SrHg(CO3)2 (P21/c); DFT-r2SCAN; net spin moment 0.00 Bohr magnetons per atom
KBaCuMn2S4 (Cmme); DFT-r2SCAN; net spin moment 0.00 Bohr magnetons per atom
Li5MgSnBi (R3m); DFT-PBE; net spin moment 0.00 Bohr magnetons per atom
ThOs2SiC (Cmcm); DFT-r2SCAN; net spin moment 0.00 Bohr magnetons per atom
Pa5Si3 (P63/mcm); DFT-r2SCAN; net spin moment 0.31 Bohr magnetons per atom
CeRuB4 (Cmmm); DFT-r2SCAN; net spin moment 0.00 Bohr magnetons per atom
TiWP2 (Imm2); DFT-r2SCAN; net spin moment 0.00 Bohr magnetons per atom
MgBe4CdAs4 (P-3m1); DFT-HSE06; net spin moment 0.00 Bohr magnetons per atom
PbInNbS2 (R3m); DFT-r2SCAN; net spin moment 0.00 Bohr magnetons per atom
KAsS2 (Cc); DFT-r2SCAN; net spin moment 0.00 Bohr magnetons per atom
KNa4Au (I4/mcm); DFT-r2SCAN; net spin moment 0.00 Bohr magnetons per atom
CuBSeS (I212121); DFT-r2SCAN; net spin moment 0.00 Bohr magnetons per atom